HfZrS2Te2 in P3m1 by optB88-vdW → conventional cell volume 164.9 Å³, number of formula units Z 1
B2 AlNi by EAM (force field) → unit cell volume (2 atoms) 22.71 Å³
MnSbTi in P4/nmm by r2SCAN → volume of the unit cell 111.1 Å³, number of atoms in the cell 6
BeCO$_3$ in R-3 by r2SCAN+rVV10 → volume of the conventional unit cell (hexagonal axes) 1098 Å³, number of formula units Z 18
Ca$_2$SSe$_2$Sr in Immm by PBEsol → unit cell volume (Z = 2) 308.5 Å³
BiLaOSe$_2$ in P4/nmm by optB86b-vdW → unit cell volume 250.1 Å³, number of formula units Z 2
ZnSnN2 in P-6m2 by r2SCAN+D3(BJ) → volume of the unit cell 58.30 Å³, number of atoms in the cell 4
O$_6$P$_2$Zn in C2/c by LDA → volume of the unit cell 396.2 Å³, number of atoms in the cell 36
AgCu$_2$Ni in P4mm by optB86b-vdW → volume of the unit cell (Z = 1) 51.02 Å³
AuGa$_2$LaNi in P4/nmm by r2SCAN → unit-cell volume (10 atoms) 189.8 Å³
C6H16F4N2Si in P21 by r2SCAN+rVV10 → volume of the conventional unit cell 453.6 Å³, number of formula units Z 2
Cr$_2$O$_4$Si in Fddd by PBE+D3 (remark: D3 may have made this false) → unit cell volume (Z = 8) 602.6 Å³, volume per atom 10.76 Å³
Co$_3$Ni$_2$Pd in P2/m by HSE06 → unit cell volume 75.46 Å³, number of atoms in the cell 6, volume per atom 12.58 Å³
CaYRh2 in P4/mmm by r2SCAN+rVV10 → conventional cell volume 78.28 Å³, number of formula units Z 1
Hf3TaAl2 in P-3m1 by HSEsol → conventional cell volume 112.0 Å³, number of atoms in the cell 6, volume per atom 18.66 Å³
C$_3$Sc$_2$Ti$_4$ in C2/m by LDA → unit cell volume (Z = 2) 247.1 Å³
Cu3AlP2 in Pna21 by r2SCAN+rVV10 → unit cell volume (Z = 4) 361.2 Å³, volume per atom 15.05 Å³
β′-Mg$_9$Si$_5$ by r2SCAN → unit cell volume (Z = 2) 542.6 Å³
2-MnP$_4$ by MACE-MPA-0 (machine-learned potential) → cell volume V 143.3 Å³, number of formula units Z 2
AlCu$_4$GeScTi in P4/mmm by PET-OMAD-S (machine-learned potential) → cell volume (Z = 1) 110.0 Å³
Ta$_2$W in Cmcm by PBEsol → conventional cell volume 202.7 Å³, number of atoms in the cell 12
LiNaO in P4/nmm by MACE-MPA-0 (machine-learned potential) → cell volume (6 atoms) 62.78 Å³
BIr in P4/nmm by PET-OMAD-S (machine-learned potential) → unit cell volume (4 atoms) 42.19 Å³
rock-salt PbTe in Fm-3m by WC → cell volume (8 atoms) 265.9 Å³